DFT results

crystal & space group & functional & lattice energy U$_{L}$ [kJ mol⁻¹] \\
\hline
BiBr3 & Pnma & r2SCAN+rVV10 & 122.7 \\